According to r2SCAN, ordered Ga<sub>0.75</sub>Al<sub>0.25</sub>Sb (space group Amm2, no. 38) (+2.4% uniaxial strain parallel to [001]) has a softest optical mode frequency at q = 0 (negative if unstable) of 45.25 1/cm. According to r2SCANh, TiTaO<sub>3</sub>N (space group P2<sub>1</sub>, no. 4) (remark: without LO-TO splitting) has a highest phonon wavenumber at q = 0 (without LO–TO splitting) of 852 1/cm. According to r2SCAN+rVV10, Rb<sub>2</sub>YAcS<sub>4</sub> (rubidium yttrium actinium sulfide) (space group P2/m, no. 10) has a m* of holes at 8° from the a-axis of 0.68 m0, a hole mass along the b-axis of 1.4 m0 and a hole effective mass at 8° from the normal to the ab plane of 3.9 m0. According to r2SCAN+rVV10, C<sub>15</sub>H<sub>9</sub>BrMnN<sub>3</sub>O<sub>3</sub> (space group P-1, no. 2) has a mean atoms-in-molecules (AIM) charge on Mn of 1.21 e, a mean atoms-in-molecules (AIM) charge on C of 0.39 e, a mean atoms-in-molecules (AIM) charge on O of -1.21 e, a mean atoms-in-molecules (AIM) charge on N of -1.31 e, a mean atoms-in-molecules (AIM) charge on H of 0.13 e and a mean atoms-in-molecules (AIM) charge on Br of -0.60 e. According to r2SCAN, the Hf-Fe-Al compound HfFe<sub>6</sub>Al<sub>6</sub> (space group Immm, no. 71) has an EFG tensor eigenvalue V<sub>zz</sub> for Hf of -6.27 ×10²¹ V/m², an EFG asymmetry (Hf) of 0.37, a Hf quadrupolar coupling magnitude of 511 MHz and a highest nuclear quadrupole resonance frequency of hafnium of 108 MHz. According to r2SCAN, Ba<sub>2</sub>MgSeO<sub>6</sub>(210) (space group Fm-3m, no. 225) (terminated by half a plane of Ba<sub>2</sub>O<sub>2</sub> over O) has an energy of occupied surface states above the valence band maximum of 0.73 eV and a half the trace of the surface stress tensor (tensile positive) of -0.5 N/m. At the r2SCAN and HSE06 level, NaNpO<sub>2</sub>(CO<sub>3</sub>) (space group Pmn2<sub>1</sub>, no. 31) shows a max. longitudinal piezo coefficient e of 0.35 C m⁻², a max. longitudinal piezo voltage constant g of 337 mV m/N, a max. coupling kt² of 2.4 % and a maximum effective transverse piezoelectric coefficient e<sub>31</sub>,f of 0.54 C m⁻². At the r2SCAN with spin–orbit coupling level, sodium monophosphide (space group P2<sub>1</sub>2<sub>1</sub>2<sub>1</sub>, no. 19) shows a valence-band spin-splitting energy of 3 meV and a conduction band spin-splitting energy of 0.00 meV. According to r2SCAN, Mo<sub>3</sub>S<sub>7</sub>Cl<sub>4</sub> (space group P2<sub>1</sub>/c, no. 14) has a r2SCAN band gap without spin-orbit coupling of 1.95 eV. At the r2SCAN level, the Mg-Al-Sn compound Mg<sub>5</sub>AlSn<sub>4</sub> (space group P4/mmm, no. 123) shows a N(E<sub>F</sub>) of 0.36 per eV per atom. According to r2SCAN, Ba2VH6 (space group Fm-3m) has a m<sub>e</sub>* of 0.92 m0. According to r2SCAN+rVV10, rhombohedral potassium lanthanum uranium telluride (K3La3UTe8) (space group R-3m) has a shortest U–Te distance of 3.10 Å, a shortest La–Te distance of 3.22 Å and a shortest K–Te distance of 3.50 Å. As measured, CoUO4 (Imma) has an ordered moment of 4.06 μB (for Co, 4.2 K). According to HSE06, CoUO<sub>4</sub> (cobalt uranium oxide) (space group Imma, no. 74) has a magnitude of the largest Co magnetic moment within atomic spheres of 2.59 Bohr magnetons. At the r2SCAN+rVV10 with HSE06 band edges level, the point defect Po<sub>i</sub> in GaPoBr (space group P2<sub>1</sub>/c, no. 14) (in the growth regime where the defect forms most readily) (remark: further charges may be stable) shows a defect formation energy at mid-gap of 2.01 eV. According to LDA, ZnHg3Se4 (space group Amm2) has a softest optical mode frequency at q = 0 (negative if unstable) of 15.54 1/cm. At the r2SCAN+rVV10 with HSE06 band edges level, the point defect N<sub>O</sub> in C<sub>2</sub>H<sub>5</sub>NaO<sub>6</sub>P<sub>2</sub>Zn (space group P2<sub>1</sub>/c, no. 14) (4e site (0.38, 0.54, 0.08)) shows a zero-phonon line for electron capture in charge state 0 of 3.38 eV, a relaxation energy E<sub>rel</sub> (electron capture, initial charge 0) of 1.28 eV, a mean phonon energy E<sub>ph</sub> for capture of an electron by the 0 charge state of 101 meV, a Huang–Rhys factor S (lower bound, electron capture, q = 0) of 12.6, a classical barrier for electron capture by multiphonon emission at a center of charge 0 of 0.86 eV and an E<sub>em</sub> (radiative e⁻ capture, initial charge 0) of 2.10 eV. At the r2SCAN level, Mg2Pt3In (space group P-3m1) shows a N(E<sub>F</sub>) of 0.37 per eV per atom. According to r2SCAN, Ba<sub>3</sub>Te<sub>4</sub>O<sub>11</sub> (space group P-1, no. 2) has a second-order elastic constant C<sub>45</sub> of 2.4 GPa, a second-order elastic constant C<sub>46</sub> of -1.1 GPa and a second-order elastic constant C<sub>56</sub> of 1.6 GPa. According to r2SCAN+rVV10, Cmc21 WP2(010) on I-42d CuGaS2(101) (remark: this method failed a lab check: work of separation) has a work per unit area to separate the interface into two free surfaces of 0.91 J/m2. At the r2SCAN level, the Hf-Co-Cu compound Hf<sub>3</sub>Co<sub>8</sub>Cu (space group Cmcm, no. 63) (elements: metals) shows a minimum anti-site pair energy of 0.36 eV. According to r2SCAN, K<sub>2</sub>Sb<sub>4</sub>O<sub>11</sub> (space group C2/m, no. 12) has a per-axis rms displacement of K atoms from equilibrium at 298 K of 0.236 Å, a per-axis rms displacement of Sb atoms from equilibrium at 298 K of 0.068 Å and a per-axis rms displacement of O atoms from equilibrium at 298 K of 0.093 Å. At the r2SCAN+rVV10 level, Ag<sub>2</sub>GeSbSe<sub>4</sub> (space group Pmn2<sub>1</sub>, no. 31) shows a Sb quadrupolar coupling magnitude of 41.8 MHz and a highest nuclear quadrupole resonance frequency of antimony of 11.2 MHz. According to HSE06, the point defect Sn<sub>Bi</sub> in kyawthuite (bismuth antimonate) (space group C2/c, no. 15) has a (0/+) level relative to the valence band maximum of 1.53 eV, a (0/+) level's depth below the conduction band minimum of 2.77 eV, a (-/0) level relative to the valence band maximum of 2.31 eV and a (-/0) level's depth below the conduction band minimum of 1.99 eV. According to r2SCAN, Ir2O5 (space group C2/c) has an average volume of iridium atoms by Bader partitioning of 11.3 Å3 and an average volume of oxygen atoms by Bader partitioning of 10.3 Å3. At the r2SCAN+rVV10 level, Ca<sub>4</sub>O<sub>3</sub>(OH)<sub>2</sub> (space group P-3m1, no. 164) shows an E<sub>hull</sub> of 11 meV atom⁻¹, a cohesion energy of 5.24 eV/atom and a crystal density of 3.02 g/cm^3. According to r2SCAN, Ni<sub>6</sub>AlSi (nickel aluminum silicide) (space group P4/mmm, no. 123) (remark: metallic, and in good metals electrons carry most of the heat) has a B/G of 1.96, a longitudinal wave speed c<sub>L</sub> of 6.84 km s⁻¹, a sound velocity v<sub>T</sub> (shear mode) of 3.77 km s⁻¹, a v<sub>m</sub> of 4.20 km s⁻¹, a Debye temperature T<sub>D</sub> of 568 K and a minimum phonon thermal conductivity of 1.6 W m-1 K-1. According to r2SCAN with spin–orbit coupling, Ra<sub>2</sub>MnZn<sub>2</sub>As<sub>2</sub>O<sub>2</sub> (space group I4/mmm, no. 139) has a magnetic anisotropy energy density of -0.11 MJ/m³ and a MAE of -0.13 meV per magnetic atom. At the r2SCAN level, the Nb-Ir-Zn compound Nb<sub>3</sub>Ir<sub>4</sub>Zn (space group P4/mmm, no. 123) shows a worst-axis resistivity scaling figure of merit ρ<sub>0</sub> × λ of 9.10 ×10⁻¹⁶ Ω m². At the r2SCAN level, Sr2AlNbO6 (space group Fm-3m) (+0.5% biaxial strain in the (110) plane) shows a softest optical mode frequency at q = 0 (negative if unstable) of 39.24 1/cm, a direction-averaged optical dielectric constant of 4.237 and a direction-averaged n(0) of 2.058. According to r2SCAN+rVV10, YTeS (space group Immm, no. 71) has a lightness (L*) of 69, a CIELAB red-green coordinate a* of -1, a CIE 1976 b* coordinate of 18 and a colour coordinate C* (CIELAB) of 18. At the r2SCAN level, Ti<sub>3</sub>Nb<sub>3</sub>Si<sub>2</sub> (titanium niobium silicide) (space group R32, no. 155) shows an average volume of titanium atoms by Bader partitioning of 11.2 Å3, an average volume of niobium atoms by Bader partitioning of 17.7 Å3 and an average volume of silicon atoms by Bader partitioning of 20.8 Å3. At the r2SCAN level, Y6SiP2S3 (space group C2/m) shows a shortest Y–P distance of 2.78 Å, a shortest Y–Si distance of 2.80 Å and a shortest Y–S distance of 2.84 Å.